Calculated properties

[DFT (PBEsol)] Bi3O4Br (P4/mmm): lowest optical phonon at the zone centre (negative if imaginary) = 55.23 cm⁻¹, mean electronic relative permittivity = 6.864, onset of strong absorption (10 per μm) = 2.977 eV, reflectance at 589 nm = 25.01 %, refractive index at 589 nm = 3.000, extinction coefficient at 589 nm = 0.041
[DFT (PBEsol)] monoclinic Ba3In2Ge4 (#12): lowest optical phonon at the zone centre (negative if imaginary) = 50.99 cm⁻¹
[DFT-LDA] hexagonal SrAl2 (#191): lowest optical phonon at the zone centre (negative if imaginary) = 158.4 cm⁻¹
[PET-OMat-S (machine-learned potential)] cubic Hf2TiAl (#225): lowest optical phonon at the zone centre (negative if imaginary) = 105.3 cm⁻¹
[DFT (PBEsol)] orthorhombic tantalum disilicide (TaSi2) (#63), on the lattice of HfSi2: lowest optical phonon at the zone centre (negative if imaginary) = 40.16 cm⁻¹
[r2SCAN meta-GGA] rhombohedral KNa2Au3SbP (#160), +1.6% biaxial strain in the (0001) plane, other dimensions held: lowest optical phonon at the zone centre (negative if imaginary) = 31.21 cm⁻¹
[PET-OMat-S (machine-learned potential)] orthorhombic Pb3HgSe2Te2 (#38): lowest optical phonon at the zone centre (negative if imaginary) = 25.19 cm⁻¹
[HSE06 hybrid DFT] tetragonal SrMg4 (#87): lowest optical phonon at the zone centre (negative if imaginary) = 39.64 cm⁻¹
[r2SCAN+D3(BJ)-ATM] trigonal BaSnWO6 (#149), on the lattice of SrSnWO6: lowest optical phonon at the zone centre (negative if imaginary) = 60.83 cm⁻¹, mean electronic relative permittivity = 3.952, long-wavelength refractive index (mean over directions) = 1.988, birefringence (extraordinary less ordinary index) = -0.221
[r2SCAN meta-GGA] hexagonal Fe3PbSn2 (#191) (remark: not the ground state; doubtful): lowest optical phonon at the zone centre (negative if imaginary) = 61.94 cm⁻¹
[GAM] In4As3Bi (P-43m): lowest optical phonon at the zone centre (negative if imaginary) = 42.67 cm⁻¹
[r2SCAN meta-GGA] rhombohedral KNa2Au3P2 (#166), +3% shear strain between [1-100] and [0001]: lowest optical phonon at the zone centre (negative if imaginary) = 27.71 cm⁻¹
[PET-MAD-S 1.6 (machine-learned potential)] monoclinic Cu10InSn (#12), -0.8% biaxial strain in the (010) plane: lowest optical phonon at the zone centre (negative if imaginary) = 51.58 cm⁻¹
[DFT (PBEsol)] rhombohedral ordered HgS0.2Te0.8 (#160): lowest optical phonon at the zone centre (negative if imaginary) = 14.90 cm⁻¹
[DFT (PBEsol)] arsenopyrite-type FeAsTe, -1% uniaxial strain along [010]: lowest optical phonon at the zone centre (negative if imaginary) = 99.54 cm⁻¹
[DFT (PBEsol)] tetragonal Rh3CoGa4 (#123): lowest optical phonon at the zone centre (negative if imaginary) = 67.64 cm⁻¹
[BLYP] BaY2O2 (I4/mmm): lowest optical phonon at the zone centre (negative if imaginary) = 40.09 cm⁻¹
[DFT (PBEsol)] orthorhombic ordered Cd0.8Hg0.2S0.8Te0.2 (#44), +2% biaxial strain in the (001) plane: lowest optical phonon at the zone centre (negative if imaginary) = 28.89 cm⁻¹
[DFT (PBEsol)] orthorhombic Li2MgCl2Br2 (#65): lowest optical phonon at the zone centre (negative if imaginary) = 82.75 cm⁻¹
[DFT (PBEsol)] triclinic NaSr2InI2Br4 (#1), at 1 GPa: lowest optical phonon at the zone centre (negative if imaginary) = 28.67 cm⁻¹, mean electronic relative permittivity = 3.734, long-wavelength refractive index (mean over directions) = 1.932
[r2SCAN meta-GGA] trigonal TlCdRhCl6 (#149), +1% biaxial strain in the (10-10) plane: lowest optical phonon at the zone centre (negative if imaginary) = 31.19 cm⁻¹
[DFT (PBEsol)] tetragonal CdY2Ag (#123), +1.2% biaxial strain in the (001) plane (remark: doubtful: differences from other cells or methods may come from unequal k-meshes, smearings or other settings): lowest optical phonon at the zone centre (negative if imaginary) = 76.40 cm⁻¹
[MACE-MPA-0 (machine-learned potential)] cubic LaNbAl4 (#216), on the lattice of ScNbAl4: lowest optical phonon at the zone centre (negative if imaginary) = 125.7 cm⁻¹
[HISS] Zr2WIn (P4/mmm): lowest optical phonon at the zone centre (negative if imaginary) = 117.8 cm⁻¹
[r2SCAN meta-GGA] tetragonal PtAu2Zn3 (#123): lowest optical phonon at the zone centre (negative if imaginary) = 45.46 cm⁻¹
[r2SCAN meta-GGA] tetragonal LaAgMgAl4 (#123): lowest optical phonon at the zone centre (negative if imaginary) = 86.13 cm⁻¹
[DFT (PBEsol)] hexagonal zinc sulfide (ZnS) (#186): lowest optical phonon at the zone centre (negative if imaginary) = 17.59 cm⁻¹, mean electronic relative permittivity = 6.088, long-wavelength refractive index (mean over directions) = 2.467, birefringence (extraordinary less ordinary index) = 0.002; vs measured: ZnS (phase not stated): refractive index = 2.3 (visible spectrum); ZnS (wurtzite, P63mc): size of the birefringence = 0.02; ZnS (zincblende, F-43m): electronic permittivity = 5.07
[DFT (PBEsol)] Al2Se5 (I4/m), +2% uniaxial strain along [100]: lowest optical phonon at the zone centre (negative if imaginary) = 97.90 cm⁻¹, mean electronic relative permittivity = 9.855, long-wavelength refractive index (mean over directions) = 3.139
[rev-vdW-DF2] wurtzite BeSe (P63mc): lowest optical phonon at the zone centre (negative if imaginary) = 95.24 cm⁻¹, mean lattice thermal conductivity at 300 K = 83.10 W/(m K), lattice thermal conductivity across the c axis at 300 K = 84.16 W/(m K), lattice thermal conductivity along the c axis at 300 K = 80.99 W/(m K), mean lattice thermal conductivity at 300 K with a single isotope of each element = 189.2 W/(m K)
[PET-MAD-S 1.6 (machine-learned potential)] LaRh2B2O (I4/mmm), +3% shear strain between [110] and [001]: lowest optical phonon at the zone centre (negative if imaginary) = 99.99 cm⁻¹
[DFT (PBEsol)] tetragonal ordered Mg0.25Cd0.25Zn0.5S (#111): lowest optical phonon at the zone centre (negative if imaginary) = 67.88 cm⁻¹, mean electronic relative permittivity = 5.612, mean lattice thermal conductivity at 300 K = 11.48 W/(m K), lattice thermal conductivity across the c axis at 300 K = 11.80 W/(m K), lattice thermal conductivity along the c axis at 300 K = 10.83 W/(m K), mean lattice thermal conductivity at 300 K with a single isotope of each element = 12.09 W/(m K)
[SevenNet-l3i5 (machine-learned potential)] Pd5CuP (P4/mmm): lowest optical phonon at the zone centre (negative if imaginary) = 73.19 cm⁻¹